Simulation summary

Within PET-MAD-S 1.6 (machine-learned potential), a neutral zinc-on-zirconium antisite defect (ZnZr) in C15 Zn2Zr (24-atom cell, Zr-rich) is found to have a defect formation energy of 1.20 eV. Within MACE-MPA-0+D3(BJ) (machine-learned potential), the neutral oxygen self-interstitial (O_i) in thenardite (Na2O4S) in Fddd (28-atom cell, from the pure elements) is found to have a defect formation energy of 1.88 eV. Within DFT-PBE, a neutral missing oxygen atom (VO) (site 1 of 3) in ordered Ge0.25Si0.75O2 in C2/m (36-atom cell, from the pure elements) (remark: doubtful: it includes the strain energy of another functional's geometry) is found to have a defect formation energy of 4.76 eV. The neutral oxygen self-interstitial (O_i) in ordered PbTi0.5Hf0.5O3 in Pmm2 (30-atom cell, from the pure elements) was studied in DFT (LDA), where its defect formation energy equals 0.36 eV.